We ran harmonic phonons in HSE06 (as a correction to r2SCAN's) on Sr6CdZr(BO3)6 in R-3 and found that its first moment of the normalized HSE06 phonon DOS is 464 cm^-1, its ZPE (HSE06) is 86.2 meV/atom, its phonon ω$_{min}$ over cell-doubling q (HSE06, < 0 if imaginary) is 55 cm^-1, its highest HSE06 phonon frequency is 1397 cm^-1, its rms vibrational amplitude of strontium along a single axis at 0 K with the HSE06 hybrid functional is 0.043 Å and its Sr mean force constant ⟨F⟩ from HSE06 is 105 N/m.